r²SCAN run on InLa2Pd2 (space group Cmmm, no. 65) finished: ε2^inter(0.5 eV) = 54, ε2^inter(0.75 eV) = 36, ε2^inter(1 eV) = 23, ε2^inter(1.25 eV) = 22, ε2^inter(1.5 eV) = 22, ε2^inter(2 eV) = 14
DD-RSH-CAM run on BiLuO3 (space group C2/c, no. 15), O vacancy (VO), 8f (0.15, 0.04, 0.83) (remark: further charges may be stable) finished: (2+/0) CTL above the VBM = 3.57 eV, (2+/0) CTL below the CBM = 1.33 eV, (0/2-) CTL above the VBM = 4.03 eV, (0/2-) CTL below the CBM = 0.87 eV
GFN1-xTB (tight binding) run on Al4As3P (space group Pmm2, no. 25) finished: B0 = 69 GPa
r²SCAN run on Pd2Au3In2 (space group C2/m) finished: ⟨q_Bader⟩(Pd) = -0.24 e, ⟨q_Bader⟩(Au) = -0.41 e, ⟨q_Bader⟩(In) = 0.85 e